| Compound | Method | Remark | Calculated band gap including tail states [eV] |
|---|---|---|---|
| a-AlYSiTaOx (Al:Y:Si:Ta = 42:36:14:8) | DFT (r2SCAN) | a learned potential made the glass | 4.186 |